DFT results

[DFT-r2SCAN] solid solution of mercury in gold: change in stacking fault energy per unit solute concentration = -2.899 mJ/m² per at.%, SFE of the solute-free matrix = 32.428 mJ/m², solute misfit volume = 3.359 Å3